Calculated properties

At the r2SCAN+rVV10 level, Y6TcI10 (space group P-1) shows a magnetic moment of 0.00 μB/formula unit.
According to PW91, As2CrO6 (space group P-31m) (remark: another spin order may be lower) has a net moment per formula unit of 3.88 μB.
According to r2SCAN, ScInO3 (space group R-3, No. 148) has a net magnetic moment of 0.00 μB per formula unit.
According to r2SCAN, RaSrHf2O6 (space group Cmcm, No. 63) has a magnetic moment of 0.00 μB per formula unit.
At the rev-vdW-DF2 level, CaBi2Te2S2 (space group R-3m, No. 166) shows a magnetic moment of 0.00 μB/formula unit.
At the r2SCAN level, Am2CrGa6 (space group Fm-3m) shows a total magnetic moment of 10.22 μB/formula unit.
At the r2SCAN+rVV10 level, SrMg4Ag2 (space group P42/mnm, No. 136) shows a total spin moment per formula unit of 0.00 μB.
According to r2SCAN, LiAlGe2P4 (space group Pc) has a total magnetic moment of 0.00 μB per formula unit.